SrYAgTe₃ (No. 11)
functional: r2SCAN+rVV10
constant-volume heat capacity at 50 K: 79.8 J/(mol K)
constant-volume heat capacity at 100 K: 124.2 J/(mol K)
constant-volume heat capacity at 200 K: 142.2 J/(mol K)
constant-volume heat capacity at 298 K: 146.4 J/(mol K)
constant-volume heat capacity at 600 K: 148.8 J/(mol K)
constant-volume heat capacity at 1000 K: 149.4 J/(mol K)